Simulation summary

r2SCAN+D3(BJ) run on trigonal W3S5Se in P3m1, #156 finished: unit cell volume (9 atoms) = 165.2 Å³
r2SCAN+D3(BJ) run on rhombohedral F in R-3m, #166 (remark: doubtful) finished: volume of the unit cell (hexagonal axes) = 86.42 Å³, number of atoms in the cell = 6, volume per atom = 14.40 Å³
r²SCAN run on orthorhombic La2GaGe3 in Fmmm, #69 finished: unit-cell volume (48 atoms) = 1144 Å³
r²SCAN run on TiRh3H in Pm-3m finished: unit cell volume (5 atoms) = 58.10 Å³
r2SCAN+rVV10 run on orthorhombic Ti5Mo in Cmmm, #65 finished: conventional cell volume = 201.1 Å³, number of formula units Z = 2
WC run on cubic Ag7Pb in Fm-3m, #225 finished: cell volume V = 574.3 Å³, number of formula units Z = 4, volume per atom = 17.95 Å³
r²SCAN run on ZnZrN in I4/mmm finished: unit-cell volume (Z = 4) = 172.6 Å³, volume per atom = 14.38 Å³
SevenNet-l3i5 (machine-learned potential) run on HfTiSi2O8 in I-4m2 finished: unit cell volume = 251.9 Å³, number of formula units Z = 2, volume per atom = 10.50 Å³
MACE-MPA-0 (machine-learned potential) run on tetragonal LiZrPtIn in P4/nmm, #129 finished: volume of the conventional unit cell (8 atoms) = 148.0 Å³
SevenNet-l3i5 (machine-learned potential) run on VMo2C3 in P-6m2 finished: conventional cell volume = 120.9 Å³, number of formula units Z = 2, volume per atom = 10.07 Å³
PBE+D3 run on Hg2ZnTe3 in Imm2 finished: cell volume V (Z = 2) = 398.7 Å³
MACE-MPA-0 (machine-learned potential) run on triclinic Ag2CdZn3AlGaS8 in P1, #1 finished: cell volume = 350.2 Å³, number of formula units Z = 1
HSE12s run on tetragonal CsNaBr2 in P4/nmm, #129 finished: cell volume V = 313.4 Å³, number of formula units Z = 2, volume per atom = 39.18 Å³
Stillinger-Weber (force field) run on rhombohedral Cd4ZnS3Se2 in R3m, #160 finished: volume of the conventional unit cell (hexagonal axes) = 748.7 Å³, number of formula units Z = 3
r²SCAN run on rhombohedral Gd3InO6 in R-3, #148 finished: cell volume (hexagonal axes) = 903.6 Å³, number of atoms in the cell = 60
GGA-PBEsol run on Sr2ScAsO6 in R-3 finished: cell volume (hexagonal axes, 30 atoms) = 354.6 Å³, volume per atom = 11.82 Å³
GGA-PBEsol run on ZrSi in P63/mmc finished: cell volume (4 atoms) = 80.21 Å³
r2SCAN+rVV10 run on orthorhombic In2BrCl in Amm2, #38 finished: volume of the conventional unit cell (8 atoms) = 238.4 Å³
GGA-PBE run on rhombohedral Li2NbBiO6 in R-3, #148 finished: volume of the unit cell (hexagonal axes, Z = 3) = 347.2 Å³
PET-OMAD-S (machine-learned potential) run on gamma-TaNO finished: unit cell volume = 321.2 Å³, number of formula units Z = 8, volume per atom = 13.38 Å³
GGA-PBEsol run on L12 ScPd3 in Pm-3m finished: cell volume V (4 atoms) = 61.35 Å³, volume per atom = 15.34 Å³
HSE run on monoclinic In3GaAsP3 in Pm, #6 finished: unit cell volume = 199.4 Å³, number of formula units Z = 1
r²SCAN run on Hg2In3 in I-43d finished: conventional cell volume = 1110 Å³, number of formula units Z = 8
r2SCAN0 run on Dy2O3 in Ia-3 finished: cell volume (80 atoms) = 1178 Å³, volume per atom = 14.73 Å³